First-principles data

With PET-OMat-S (machine-learned potential), we obtain for tetragonal ZrO2 (P42/nmc, #137) a unit-cell volume (6 atoms) of 69.34 Å³ and a volume per atom of 11.56 Å³.
Calculations on ZnGa2S4 (I-42m) with PET-OMAD-S+D3(BJ) (machine-learned potential) yield a unit-cell volume of 272.2 Å³, a number of atoms in the cell of 14 and a volume per atom of 19.44 Å³.
Calculations on tetragonal Sn5STe4 (I4/mmm, #139) with vdW-DF-C09 yield a unit-cell volume (20 atoms) of 609.6 Å³.
With optB88-vdW, we obtain for monoclinic Ge3S5Se (Cm, #8) a unit-cell volume (18 atoms) of 376.7 Å³ and a volume per atom of 20.93 Å³.
With GGA-PBE, we obtain for tetragonal EuNi2Ge2 (I4/mmm, #139) a unit-cell volume (10 atoms) of 172.0 Å³.
Calculations on NaZnSb (P63mc) with PET-OMat-S (machine-learned potential) yield a unit-cell volume of 139.9 Å³ and a number of formula units Z of 2.
Calculations on BaSrCu4 (Immm) with SG4 yield a unit-cell volume (12 atoms) of 270.2 Å³.
With r²SCAN, we obtain for orthorhombic PdAuCuZn (Pmmm, #47) a unit-cell volume of 56.97 Å³ and a number of atoms in the cell of 4.
With r²SCAN+rVV10, we obtain for triclinic C15H13FN2O3 (P-1, #2) a unit-cell volume of 611.3 Å³ and a number of atoms in the cell of 68.
With r²SCAN, we obtain for CaNiSi (Pnma) a unit-cell volume (Z = 4) of 203.3 Å³ and a volume per atom of 16.94 Å³.
Calculations on trigonal TaNbC (P3m1, #156) with GGA-PBEsol yield a unit-cell volume (3 atoms) of 41.15 Å³.
With PBEsol+D3(BJ), we obtain for trigonal MgSnBr6 (P312, #149) a unit-cell volume of 212.9 Å³ and a number of formula units Z of 1.
Calculations on tetragonal Sr2Mn2OS2F2 (I4/mmm, #139) with HSE yield a unit-cell volume (18 atoms) of 307.5 Å³.
With r²SCAN+rVV10, we obtain for trigonal SnSiAs2 (P3m1, #156) a unit-cell volume of 104.0 Å³ and a number of atoms in the cell of 4.
Calculations on monoclinic La2Si2O7 (P21/m, #11) with r²SCAN+D3(BJ)-ATM yield a unit-cell volume of 323.3 Å³ and a number of atoms in the cell of 22.
With HSE, we obtain for triclinic Zr3CuAu2Ga3Sn3 (P-1, #2) a unit-cell volume of 225.7 Å³ and a number of atoms in the cell of 12.